Simulation summary

| formula | space group | functional | electrical resistivity at 300 K [μΩ·cm] |
|---|---|---|---|
| rhombohedral GeSbTe3 | R3m, rhombohedral | r2SCAN | 53.0 |
| trigonal BaYPd2Ga2 | P-3m1, trigonal | PBEsol | 40.4 |